At the DFT-r2SCAN level, monoclinic I₄KNaTl₂ in P2/m shows a volume of the unit cell (8 atoms) of 333.6 Å³.
At the r2SCAN+rVV10 level, triclinic Bi₁₄Br₁₆Pd in P1̄ shows a conventional cell volume (Z = 1) of 1068 Å³ and a volume per atom of 34.45 Å³.